Calculated properties

ErAu in Pm-3m
functional: PBEsol, harmonic
vibrational entropy at 298 K by PBEsol: 107.4 J/(mol K)
lowest phonon among the waves that double the cell (negative if imaginary) by PBEsol: 12 cm⁻¹
highest phonon at Γ without the LO shift by PBEsol: 86 cm⁻¹
mean phonon frequency by PBEsol: 72 cm⁻¹
zero-point energy by PBEsol: 13.5 meV per atom
ratio of the lowest phonon gap's upper edge to its lower (1 if there is no gap) by PBEsol: 1

rock-salt CsCl in Fm-3m
functional: PET-OMAD-S (machine-learned potential)
mean linear thermal expansion coefficient at 300 K: 43.70 10⁻⁶/K
mean Grüneisen parameter at 300 K: 1.871
heat capacity at constant pressure at 300 K: 52.86 J/(mol K)
entropy at 298.15 K: 105.44 J/(mol K)
measured: CsCl (Pm-3m): linear thermal expansion coefficient 46.3 10⁻⁶/K (293 K), Grüneisen parameter 1.97 (at normal volume (V/V0 = 1)), heat capacity 52.5 J/(mol K) (298.15 K), standard entropy 101.17 J/(mol K) (298 K)